DFT results

## K$_2$AuP (No. 63)
the study of doping limits (r2SCAN+rVV10, against HSE06's band edges) results
n-type doping limit below the conduction band minimum: -0.448 eV
E$_{pin}$(p-type) − E$_{VBM}$: -0.58 eV

## MnUTe$_3$ (No. 63)
r2SCAN+rVV10 results
closest Mn–Te contact distance: 2.76 Å
closest U–Te contact distance: 3.11 Å